{"compound": "MoTc3Ti2", "space_group": "P4/mmm, #123", "method": "r²SCAN", "interband ε2 (0.5 eV)": 35, "interband ε2 (0.75 eV)": 33, "interband ε2 (1 eV)": 34, "interband ε2 (1.25 eV)": 32, "interband ε2 (1.5 eV)": 47, "interband ε2 (2 eV)": 31}
{"compound": "MgTaRhIr", "space_group": "F-43m", "method": "r²SCAN", "interband ε2 (3 eV)": 17, "interband ε2 (5 eV)": 13}
{"compound": "MoTi3Zn", "space_group": "Cmcm, #63", "method": "r²SCAN", "interband ε2 (3 eV)": 20, "interband ε2 (5 eV)": 7.7}
{"compound": "AuCo2FeN", "space_group": "P4/mmm, #123", "method": "r²SCAN", "interband ε2 (0.5 eV)": 39, "interband ε2 (0.75 eV)": 37, "interband ε2 (1 eV)": 28, "interband ε2 (1.25 eV)": 22, "interband ε2 (1.5 eV)": 19, "interband ε2 (2 eV)": 19}
{"compound": "LaCuBN", "space_group": "P4/nmm", "method": "r²SCAN", "interband ε2 (3 eV)": 5.3, "interband ε2 (5 eV)": 5.6}
{"compound": "zirconium trichloride", "space_group": "P63/mcm, #193", "method": "r2SCAN+rVV10", "interband ε2 (3 eV)": 0.13, "interband ε2 (5 eV)": 6.3}
{"compound": "Sc2InGa2", "space_group": "P4/mbm", "method": "r²SCAN", "interband ε2 (3 eV)": 14, "interband ε2 (5 eV)": 11}
{"compound": "AuZn5Zr4", "space_group": "C2/m, #12", "method": "r²SCAN", "interband ε2 (3 eV)": 13, "interband ε2 (5 eV)": 8.8}
{"compound": "BiCa2", "space_group": "P4/nmm, #129", "method": "r2SCAN+rVV10", "interband ε2 (3 eV)": 20, "interband ε2 (5 eV)": 5.5}
{"compound": "Ba3Ag2Zn", "space_group": "P4/mmm", "method": "r²SCAN", "interband ε2 (3 eV)": 6.1, "interband ε2 (5 eV)": 3.9}
{"compound": "ζ-FeZn13", "method": "r²SCAN", "interband ε2 (0.5 eV)": 59, "interband ε2 (0.75 eV)": 50, "interband ε2 (1 eV)": 48, "interband ε2 (1.25 eV)": 47, "interband ε2 (1.5 eV)": 44, "interband ε2 (2 eV)": 43}